DFT (r2SCAN) predicts that amorphous Co56Ge14P19Zr11 (remark: a learned potential made the glass; this method failed its lab check) has a vibrational thermal conductivity at 300 K of 0.71 W/(m K).
DFT (r2SCAN) gives amorphous Co66Hf16Nb11Ta7 (remark: a learned potential made the glass; some cells are partly ordered; this method failed its lab check) a vibrational thermal conductivity at 300 K of 0.58 W/(m K).